Simulation summary

Er3K4O8Sc in R-3m, Sc-site Cr (CrSc) | r2SCAN with HSE06 band edges | zero-phonon energy for electron capture at a centre of charge +1 3.76 eV | reorganization energy for electron capture by the q = +1 defect 1.14 eV | mean phonon energy ħω for electron capture at q = +1 63 meV | lower limit on the Huang–Rhys factor for electron capture by a center of charge +1 18.3 | classical energy barrier to non-radiative electron capture by the defect in charge state +1 1.50 eV | emission peak energy for radiative electron capture in charge state +1 2.62 eV
Rb3SrMn2F9 in P-3m1 | r2SCAN+U | energy above the ground-state hull 32 meV/atom | ρ_calc 4.07 g cm⁻³